First-principles data

Calculations on tetragonal Ni3Co3Cu2 (space group P-4m2, tetragonal) with DFT (PBEsol) yield a unit cell volume of 85.04 Å³ and a number of formula units Z of 1. Calculations on tetragonal Ga2Ti2Mg (space group P4/mbm, tetragonal) with DFT (PBEsol) yield a cell volume V of 165.4 Å³, a number of formula units Z of 2 and a volume per atom of 16.54 Å³.